First-principles data

| crystal | space group | method | result |
|---|---|---|---|
| BaBr2MgO2Pb | Cm, no. 8 | r2SCAN+rVV10 | unit cell volume 318.5 Å³; number of formula units Z 2 |
| AlAs2In2P | Cm, no. 8 | DFT (PBEsol) | volume of the conventional unit cell 303.6 Å³; number of formula units Z 2 |
| HfZrSi2O8 | I-4 | DFT (PBEsol) | unit cell volume 232.6 Å³; number of formula units Z 2; volume per atom 9.690 Å³ |
| AuNiSc2 | Fm-3m, no. 225 | DFT (r2SCAN) | cell volume V (Z = 4) 281.8 Å³; volume per atom 17.61 Å³ |
| Ga2Hg3I2Te5 | Amm2, no. 38 | r2SCAN+rVV10 | volume of the unit cell (Z = 2) 827.5 Å³ |
| Nb4Pt | I4/m, no. 87 | HSE12s | volume of the unit cell (10 atoms) 171.7 Å³ |
| InO4W | P21/c, no. 14 | DFT (PBEsol) | conventional cell volume 145.0 Å³; number of formula units Z 2 |
| CdO6SnZn3 | R3m, no. 160 | DFT (PBEsol) | unit-cell volume (hexagonal axes) 416.8 Å³; number of atoms in the cell 33 |